At the PBEsol+DMFT level, μ-Co7Nb6 [R-3m] shows a Sommerfeld coefficient γ of 67.05 mJ/(mol K²). According to r²SCAN+U, monoclinic MnKPO3F3 [P21/c] has a vibrational entropy at 50 K of 16.2 J/(mol K), a vibrational entropy at 100 K of 55.8 J/(mol K), a vibrational entropy at 200 K of 132.3 J/(mol K), a vibrational entropy at 298 K of 192.6 J/(mol K), a vibrational entropy at 600 K of 323.1 J/(mol K) and a vibrational entropy at 1000 K of 430.2 J/(mol K). At the r2SCAN level, HoPtAl [Pnma] (remark: 4f levels left out) shows a distance to the convex hull of 0.0 meV/atom, a density of states at the Fermi level of 0.42 per eV per atom, a γ_bare of 3.00 mJ/(mol K²), a ρ of 11.12 g/cc and a ΔEf with SOC of -1.261 eV/atom. According to r2SCAN, cubic UHO [F-43m] has a distance to the convex hull of 62 meV/atom, a cohesive energy Ec of 5.54 eV/atom, a density of states at the Fermi level of 0.49 per eV per atom, a γ_bare of 3.42 mJ/(mol K²), a ρ of 10.39 g/cc and a ΔEf with SOC of -1.977 eV/atom. When OsF6 (cubic, Im-3m) is measured, the standard entropy is 246 J/(mol K) (298 K). According to r²SCAN+rVV10, orthorhombic osmium hexafluoride (OsF6) has a vibrational entropy at 50 K of 30.1 J/(mol K), a vibrational entropy at 100 K of 70.0 J/(mol K), a vibrational entropy at 200 K of 138.6 J/(mol K), a vibrational entropy at 298 K of 190.4 J/(mol K), a vibrational entropy at 600 K of 297.5 J/(mol K) and a vibrational entropy at 1000 K of 382.9 J/(mol K). According to r2SCAN, monoclinic SnNiHf2 [P21/m] has a distance to the convex hull of 140 meV/atom, a cohesive energy Ec of 5.56 eV/atom, a density of states at the Fermi level of 0.61 per eV per atom, a γ_bare of 5.76 mJ/(mol K²), a ρ of 11.41 g/cc and a ΔEf with SOC of -0.405 eV/atom. At the self-consistent phonons (a learned potential corrected by r²SCAN, on DFT's structure as the potential relaxed it when warm) level, orthorhombic NbSi [Cmcm] (temperature: 300) shows a SCPH vibrational entropy S_vib at 300 K (r2SCAN-corrected potential) of 48.2 J/(mol K), a dynamical stabilization temperature (SCPH, r2SCAN-corrected potential) of 0.0 K and an anharmonicity score at 300 K for classical nuclei from SCPH with an r²SCAN-corrected ML potential of 0.33. At the PBEsol level, tetragonal Ir2ZnTi [P4/mmm] shows an average linear thermal expansion coefficient at 300 K of 7.762 ppm/K, a thermodynamic Grüneisen parameter γth at 300 K of 2.081, a constant-pressure heat capacity at 300 K of 95.32 J/(mol K) and an absolute entropy at 298.15 K of 129.68 J/(mol K). At the r2SCAN level, orthorhombic FeTb3B7 [Cmcm] shows a distance to the convex hull of 12 meV/atom, a density of states at the Fermi level of 0.18 per eV per atom, a γ_bare of 4.7 mJ/(mol K²), a ρ of 8.02 g/cc and a total magnetic moment without the 4f contribution of 0.58 μB per formula unit. According to r2SCAN, cubic SnFe4Sc [F-43m] has a distance to the convex hull of 120 meV/atom, a cohesive energy Ec of 4.44 eV/atom, a density of states at the Fermi level of 1.24 per eV per atom, a γ_bare of 17.52 mJ/(mol K²), a ρ of 7.18 g/cc and a ΔEf with SOC of -0.111 eV/atom. At the a learned potential, harmonic, on a structure that the potential relaxed and DFT didn't level, orthorhombic PbAgI3 [Cmc21] shows an upper-to-lower edge frequency ratio of the lowest phonon band gap (machine-learning potential, 1 if no gap) of 1, a ZPE (MLIP) of 12.8 meV/atom and a vibrational entropy at 298 K from a machine-learning potential of 286.5 J/(mol K). At the r2SCAN level, rhombohedral MnV3Zr2 [R-3m] shows a distance to the convex hull of 13 meV/atom, a cohesive energy Ec of 4.84 eV/atom, a density of states at the Fermi level of 0.80 per eV per atom, a γ_bare of 11.40 mJ/(mol K²) and a ρ of 6.47 g/cc. According to r²SCAN, harmonic, rhombohedral MgCN2 (magnesium cyanamide) [R-3m] has an upper edge divided by lower edge of the lowest-frequency gap in the r2SCAN phonon spectrum (set to 1 without a gap) of 1.26, a phonon zero-point energy computed with the r2SCAN functional of 111.1 meV/atom and a phonon entropy at 298 K calculated with r2SCAN of 56.4 J/(mol K). At the r2SCAN level, cubic AlRhCoMg [F-43m] shows a distance to the convex hull of 106 meV/atom, a cohesive energy Ec of 4.37 eV/atom, a density of states at the Fermi level of 0.27 per eV per atom, a γ_bare of 2.52 mJ/(mol K²) and a ρ of 6.62 g/cc. At the r²SCAN+U level, rhombohedral Co3Sb4O6F6 [R3] shows a heat capacity at 50 K and constant volume of 93 J/(mol K), a heat capacity at 100 K and constant volume of 213 J/(mol K), a heat capacity at 200 K and constant volume of 340 J/(mol K), a heat capacity at 298 K and constant volume of 397 J/(mol K), a heat capacity at 600 K and constant volume of 450 J/(mol K) and a heat capacity at 1000 K and constant volume of 466 J/(mol K). At the r2SCAN level, rhombohedral Mo6SmSe8 [R-3] shows a distance to the convex hull of 1 meV/atom, a density of states at the Fermi level of 0.53 per eV per atom, a γ_bare of 18.8 mJ/(mol K²) and a ρ of 7.22 g/cc. According to r2SCAN, rhombohedral SnZnIrSr [R3m] has a distance to the convex hull of 78 meV/atom, a cohesive energy Ec of 3.87 eV/atom, a density of states at the Fermi level of 0.25 per eV per atom, a γ_bare of 2.36 mJ/(mol K²), a ρ of 7.98 g/cc and a ΔEf with SOC of -0.449 eV/atom. At the r2SCAN level, orthorhombic Sn3Sc [Cmcm] shows a distance to the convex hull of 27 meV/atom, a cohesive energy Ec of 3.78 eV/atom, a density of states at the Fermi level of 0.37 per eV per atom, a γ_bare of 3.44 mJ/(mol K²), a ρ of 6.74 g/cc and a ΔEf with SOC of -0.328 eV/atom. According to r2SCAN, orthorhombic Zn5Au2Y [Immm] has a distance to the convex hull of 33 meV/atom, a cohesive energy Ec of 2.68 eV/atom, a density of states at the Fermi level of 0.34 per eV per atom, a γ_bare of 6.48 mJ/(mol K²), a ρ of 9.56 g/cc and a ΔEf with SOC of -0.406 eV/atom. At the r2SCAN level, tetragonal PdIr2Fe3 [P4/mmm] shows a distance to the convex hull of 2 meV/atom, a cohesive energy Ec of 5.57 eV/atom, a density of states at the Fermi level of 0.59 per eV per atom, a γ_bare of 8.40 mJ/(mol K²), a ρ of 13.5 g/cc and a ΔEf with SOC of -0.178 eV/atom. According to r2SCAN, Ag3Sn with Ni on 4 of 18 Ag sites and Zn on 1 of 6 Sn sites (remark: it fails the test of stability) has a relative volume change upon formation from the pure elements of -6.65 %, a formation energy of 0.000452 eV/atom and a ΔE vs. competing phases of 0.099 eV/atom. At the PBEsol+DMFT level, Ir2CoGa [P4/mmm] (remark: not the ground state) shows a Sommerfeld coefficient γ of 43.60 mJ/(mol K²). At the r²SCAN+rVV10 level, In2(C2O4)(SeO3)2·4H2O [P-1] shows a vibrational entropy at 50 K of 45 J/(mol K), a vibrational entropy at 100 K of 137 J/(mol K), a vibrational entropy at 200 K of 316 J/(mol K), a vibrational entropy at 298 K of 462 J/(mol K), a vibrational entropy at 600 K of 792 J/(mol K) and a vibrational entropy at 1000 K of 1084 J/(mol K). At the PBEsol+DMFT level, HgMoNiIr [I4/mmm] shows a Sommerfeld coefficient γ of 5.780 mJ/(mol K²). According to PET-OMat, harmonic, at constant volume, on a structure that the potential relaxed and DFT didn't, monoclinic CoCu2SbO5 [P21/c] has a constant-volume heat capacity CV at 298 K (MLIP, harmonic approximation) of 177.3 J/(mol K). At the r2SCAN level, tetragonal Cu2BaAs2 [P4/mmm] shows a distance to the convex hull of 74 meV/atom, a cohesive energy Ec of 3.66 eV/atom, a density of states at the Fermi level of 0.38 per eV per atom, a γ_bare of 4.55 mJ/(mol K²) and a ρ of 6.57 g/cc. At the PBEsol+DMFT level, hexagonal NiTmGe [P63/mmc] shows a Sommerfeld coefficient γ of 5.604 mJ/(mol K²). At the r2SCAN level, hexagonal Mn6NdGe6 [P6/mmm] shows a distance to the convex hull of 90 meV/atom, a density of states at the Fermi level of 0.35 per eV per atom, a γ_bare of 10.7 mJ/(mol K²), a ρ of 7.78 g/cc and a total magnetic moment without the 4f contribution of 0.00 μB per formula unit. At the r²SCAN, harmonic level, monoclinic Hf3AsN3 [C2/m] shows an upper edge divided by lower edge of the lowest-frequency gap in the r2SCAN phonon spectrum (set to 1 without a gap) of 1.14, a phonon zero-point energy computed with the r2SCAN functional of 57.9 meV/atom and a phonon entropy at 298 K calculated with r2SCAN of 169.4 J/(mol K). At the r2SCAN level, monoclinic RhNiB [C2/m] shows a distance to the convex hull of 42 meV/atom, a cohesive energy Ec of 5.70 eV/atom, a density of states at the Fermi level of 0.58 per eV per atom, a γ_bare of 4.08 mJ/(mol K²) and a ρ of 9.59 g/cc. At the r2SCAN level, hexagonal zirconium monoxide (ZrO) shows a vibrational entropy at 50 K of 1.0 J/(mol K), a vibrational entropy at 100 K of 6.8 J/(mol K), a vibrational entropy at 200 K of 22.6 J/(mol K), a vibrational entropy at 298 K of 37.0 J/(mol K), a vibrational entropy at 600 K of 67.8 J/(mol K) and a vibrational entropy at 1000 K of 92.2 J/(mol K). According to r2SCAN, monoclinic ScMnLi2S4 [P2/m] has a distance to the convex hull of 29 meV/atom, a cohesive energy Ec of 4.34 eV/atom, a density of states at the Fermi level of 0.20 per eV per atom, a γ_bare of 3.76 mJ/(mol K²) and a ρ of 2.94 g/cc.